First-principles data

Crystal, Space group, Functional, Result
NaAlHfO₄, "I4̄, No. 82", MACE-MPA-0 (machine-learned potential), conventional cell volume 234.2 Å³; number of formula units Z 2; volume per atom 16.73 Å³
Cs2PtI2Cl4, I4/mmm, r2SCAN+rVV10, conventional cell volume 574.9 Å³; number of formula units Z 2
CrFe2Al, P4/mmm, DFT-r2SCAN, conventional cell volume 43.97 Å³; number of formula units Z 1; volume per atom 10.99 Å³
YRuGa₂, "P2₁/m, No. 11", DFT-r2SCAN, conventional cell volume 144.2 Å³; number of formula units Z 2; volume per atom 18.02 Å³
Ga₂SeS, "P3̄m1, No. 164", PET-MAD-S 1.6+D3(BJ) (machine-learned potential), conventional cell volume (8 atoms) 182.8 Å³
Sn3GeO8, P2/m, rigid-ion Morse (force field), conventional cell volume 135.5 Å³; number of formula units Z 1; volume per atom 11.30 Å³
Sr2RuIr4B4, Fmmm, DFT-r2SCAN, conventional cell volume (44 atoms) 635.8 Å³; volume per atom 14.45 Å³
Ga2ScN3, Cm, r2SCAN+D3(BJ), conventional cell volume (24 atoms) 293.8 Å³
Li3Mg5PbSb3, R3m, r2SCAN+rVV10, conventional cell volume (hexagonal axes) 889.6 Å³; number of atoms in the cell 36
Hf2TiSiO8, I-4m2, MACE-MPA-0 (machine-learned potential), conventional cell volume (Z = 2) 281.7 Å³
SrPdSi, P213, DFT-r2SCAN, conventional cell volume 277.8 Å³; number of formula units Z 4; volume per atom 23.15 Å³
CuGe₂As₃, "Imm2, No. 44", PET-MAD-S 1.6 (machine-learned potential), conventional cell volume 265.4 Å³; number of formula units Z 2
defect chalcopyrite HgIn2Te4, I-4, MACE-MPA-0+D3(BJ) (machine-learned potential), conventional cell volume (Z = 2) 487.4 Å³
BaSr2SnO, P4/mmm, DFT-r2SCAN, conventional cell volume 146.0 Å³; number of formula units Z 1
PtKrF6, P-1, DFT-r2SCAN, conventional cell volume 147.0 Å³; number of atoms in the cell 8; volume per atom 18.37 Å³
Sc₄InAlN₆, "Amm2, No. 38", PET-OMat-S (machine-learned potential), conventional cell volume 272.8 Å³; number of formula units Z 2